Crystal	Symmetry	Method	Remark	Result
rubidium lutetium selenide RbLuSe2	P63mc	r²SCAN+rVV10	-	volume of the conventional unit cell (Z = 2) 233.9 Å³
rock-salt PbSe	Fm-3m	HSE06	-	volume of the conventional unit cell 235.0 Å³; number of formula units Z 4; volume per atom 29.38 Å³
MnBaAs2O8	C2/m	r²SCAN+rVV10	not the ground state	volume of the conventional unit cell 327.6 Å³; number of formula units Z 2
strontium ruthenium boride SrRu2B2	Fddd	r2SCAN	-	volume of the conventional unit cell 606.8 Å³; number of formula units Z 8; volume per atom 15.17 Å³
lanthanum indium scandium telluride LaInSc2Te2	P4mm	AM05	-	volume of the conventional unit cell 160.4 Å³; number of formula units Z 1
phosphoric acid	Cm	r²SCAN+D4	-	volume of the conventional unit cell (Z = 2) 139.5 Å³
C10H7F2NO3S	P-1	HSE06+D3	-	volume of the conventional unit cell (48 atoms) 545.4 Å³; volume per atom 11.36 Å³
Sn2CdO2Cl2	C2/m	vdW-DF3-opt2	-	volume of the conventional unit cell (Z = 2) 295.5 Å³
Zn3CdS2Se2	Pmm2	HSE12s	-	volume of the conventional unit cell 182.6 Å³; number of atoms in the cell 8; volume per atom 22.83 Å³
tantalum vanadium silicide TaVSi2	P2/m	TM	-	volume of the conventional unit cell (4 atoms) 56.27 Å³
CrNi4 intermetallic	I4/m	revTPSS	-	volume of the conventional unit cell (Z = 2) 104.3 Å³
nickel chromium titanium oxide NiCr2TiO6	R3	HSE06	-	volume of the conventional unit cell (hexagonal axes) 294.4 Å³; number of formula units Z 3
Nb2Mo5 intermetallic	C2/m	HSE06	-	volume of the conventional unit cell (14 atoms) 223.9 Å³
magnesium iron gallium telluride Mg3Fe2Ga4Te12	I-42m	r²SCAN+rVV10	-	volume of the conventional unit cell 1310 Å³; number of atoms in the cell 42
magnesium iridium phosphide MgIrP	Pnma	PBEsol	-	volume of the conventional unit cell 176.6 Å³; number of formula units Z 4; volume per atom 14.72 Å³
LiMgBO3	P-1	LDA	-	volume of the conventional unit cell (12 atoms) 109.9 Å³
TaCu intermetallic	C2/m	PBE	-	volume of the conventional unit cell 310.9 Å³; number of formula units Z 10
Hg2Zn2SeS3	P1	r²SCAN+rVV10	-	volume of the conventional unit cell 179.8 Å³; number of formula units Z 1
zinc thallium tin arsenide ZnTl2SnAs4	I-42m	HISS	-	volume of the conventional unit cell 435.3 Å³; number of atoms in the cell 16
TiRu intermetallic	P4/mmm	r2SCAN	-	volume of the conventional unit cell (Z = 1) 28.82 Å³; volume per atom 14.41 Å³
Sc5Rh4Si10	P4/mbm	r2SCAN	-	volume of the conventional unit cell 616.0 Å³; number of formula units Z 2; volume per atom 16.21 Å³
half-Heusler PtTiGe	-	MACE-MPA-0 (machine-learned potential)	-	volume of the conventional unit cell (12 atoms) 215.5 Å³; volume per atom 17.96 Å³
LuNa7SeS	P3m1	r2SCAN	-	volume of the conventional unit cell 332.6 Å³; number of atoms in the cell 10; volume per atom 33.26 Å³
La8Ge5Se	I-4	r2SCAN	-	volume of the conventional unit cell 817.6 Å³; number of atoms in the cell 28
barium europium fluoride Ba3EuF8	P4mm	PBE+U	-	volume of the conventional unit cell (12 atoms) 216.2 Å³
GeRuO4	P21/c	r²SCAN+U	-	volume of the conventional unit cell (12 atoms) 119.8 Å³
Ti4FeCu	P4/mmm	r2SCAN	-	volume of the conventional unit cell 87.84 Å³; number of atoms in the cell 6; volume per atom 14.64 Å³
InGa5AlSb7	R3m	LDA	-	volume of the conventional unit cell (hexagonal axes) 1206 Å³; number of atoms in the cell 42; volume per atom 28.72 Å³
barium gold nitride Ba2AuN	Fd-3m	r²SCAN+rVV10	-	volume of the conventional unit cell 1780 Å³; number of formula units Z 16; volume per atom 27.82 Å³
SiH4	I-43m	r²SCAN+D3	-	volume of the conventional unit cell (10 atoms) 132.4 Å³
strontium indium tin oxide Sr19In2Sn19O40	C2	HSE06+D3	-	volume of the conventional unit cell 3146 Å³; number of formula units Z 2
lutetium platinum silicide LuPtSi	I41md	MACE-MPA-0 (machine-learned potential)	-	volume of the conventional unit cell (Z = 4) 232.4 Å³